HSE06 gives Mg4SSe3 (space group Amm2) (+3.6% isotropic strain within the (001) plane) a distance from selenium to the furthest atom in its first coordination sphere of 2.598 Å and an out-of-plane strain normal to (001) of -5.338 %.